{"compound": "matlockite-type BaHCl(001) with a cubic SiC2N4(100) overlayer", "method": "r²SCAN+rVV10", "shortest distance across [Å]": 2.17}